First-principles data

r2SCAN+U gives NbFeMn2O6 (R3, rhombohedral) an atomic volume of 11.2 A^3/atom.
r2SCAN+rVV10 predicts that Ba8PdAu3 (R-3m) has a Bader partial charge averaged over Ba sites of 0.83 e, a Bader partial charge averaged over Pd sites of -1.69 e and a Bader partial charge averaged over Au sites of -1.62 e.
r2SCAN gives HfRh2Si (Cmcm, orthorhombic) an avg. imaginary dielectric constant from band-to-band transitions (800–2500 nm) of 23.5, a mean absorption cross section per unit volume of a small sphere in water at wavelengths from 700 to 1350 nm of 4.4 μm² per μm³ and a mean absorption cross section per unit volume of a small sphere in water at wavelengths from 400 to 700 nm of 12.5 μm² per μm³.
r2SCAN predicts that zinc germanium phosphide (P-4m2, tetragonal) (300 K) has a κL along a in a single 100 nm grain of 16 W m-1 K-1, a κL along b in a single 100 nm grain of 16 W m-1 K-1 and an intragrain lattice thermal conductivity along c for a grain size of 100 nm of 12 W m-1 K-1.
r2SCAN+rVV10 and r2SCAN predicts that Hg2GeSe4 (I-4, tetragonal) has a conduction-band Fröhlich electron–phonon coupling constant of 0.448, a polaron binding energy E_pol (electron) of 6.9 meV, a polaronic electron mass of 0.097 m_e, a hole polaron coupling constant (Froehlich alpha) of 1.06, a binding energy E_pol of a hole polaron of 16 meV and a polaron mass for holes of 0.63 m_e.
r2SCAN gives CuRuCaSi2 (I-4m2, tetragonal) (biaxial ε∥ = -0.5%, (001) plane) an average DOS within approximately ±0.2 eV of the Fermi level of 0.520 states/eV per atom, a strain energy of 0.572 meV/atom and a mean in-plane stress σ∥ (positive = tensile) of -0.857 GPa.
r2SCAN+U gives Na3Cr3GeO8 (R-3m) an occupation n_3d per Cr atom of 4.1, a normalized first moment of the occupied Cr 3d projected density of states about the VBM of -2.06 eV, an occupation n_4s per Ge atom of 0.6, a normalized first moment of the occupied Ge 4s projected density of states about the VBM of -7.75 eV, an occupation n_4p per Ge atom of 0.9 and a normalized first moment of the occupied Ge 4p projected density of states about the VBM of -5.24 eV.
PBEsol predicts that Pd2Cu7AlSn2 (Imm2) has a computed bandgap energy of 0.00 eV.
r2SCAN gives AgMgCa6 (I4/mmm, tetragonal) a Ca–Ag nearest-neighbor distance of 3.31 Å, a Ca–Mg nearest-neighbor distance of 3.31 Å and a shortest Ca–Ca distance of 3.79 Å.
r2SCAN predicts that Ru2NbCa (P4/mmm, tetragonal) has a Drude plasma energy ħΩ_p of 5.11 eV, a root-mean-square Fermi velocity of 6.97 ×10⁵ m/s, an interconnect figure of merit ρλ of 13.5 ×10⁻¹⁶ Ω m², a smallest principal plasma frequency of 4.33 eV, a ħω_p (max) of 5.45 eV and a ρ × λ (best axis) of 12.1 ×10⁻¹⁶ Ω m².
HSE06 gives C substituting for Sb in Ga2InSb3 (Cc, monoclinic) (site 4a: 0.37 0.41 0.11) a (0/-1) acceptor level above the valence band of 0.01 eV and a (0/-1) acceptor level below the conduction band of 0.63 eV.
r2SCAN+rVV10 predicts that tin sesquiselenide (P-3m1, trigonal) has an ε″ (interband, 3 eV) of 12 and an ε″ (interband, 5 eV) of 10.